Computed values

tetragonal ZnBeSi2N4 (space group I-4)
functional: DFT-r2SCAN
maximum thickness-shear-mode (TSM) coupling coefficient k²: 0.2 %
largest effective e_31 of a substrate-clamped film: 0.19 C/m²
maximum piezoelectric energy-harvesting figure of merit (FOM): 0.5 GPa

monoclinic Ca5(BO3)3F (space group Cm)
functional: DFT-r2SCAN
maximum thickness-shear-mode (TSM) coupling coefficient k²: 3.8 %
largest effective e_31 of a substrate-clamped film: 0.43 C/m²
maximum piezoelectric energy-harvesting figure of merit (FOM): 2.3 GPa

orthorhombic ordered Sr0.5Ca0.5TiO3 (space group Pmc2_1)
functional: DFT-r2SCAN
maximum thickness-shear-mode (TSM) coupling coefficient k²: 36.4 %
largest effective e_31 of a substrate-clamped film: 5.42 C/m²
maximum piezoelectric energy-harvesting figure of merit (FOM): 22.6 GPa

6H-ZnSe (space group P63mc)
functional: DFT-r2SCAN
maximum thickness-shear-mode (TSM) coupling coefficient k²: 0.0 %
largest effective e_31 of a substrate-clamped film: 0.03 C/m²
maximum piezoelectric energy-harvesting figure of merit (FOM): 0.01 GPa

Zn3GaRhO6 (space group R3m)
functional: DFT-r2SCAN
maximum thickness-shear-mode (TSM) coupling coefficient k²: 0.6 %
largest effective e_31 of a substrate-clamped film: 0.25 C/m²
maximum piezoelectric energy-harvesting figure of merit (FOM): 0.71 GPa

CaBi2Ta2O9 (space group Cmc21)
functional: DFT-r2SCAN
maximum thickness-shear-mode (TSM) coupling coefficient k²: 26.2 %
largest effective e_31 of a substrate-clamped film: 2.32 C/m²
maximum piezoelectric energy-harvesting figure of merit (FOM): 9.3 GPa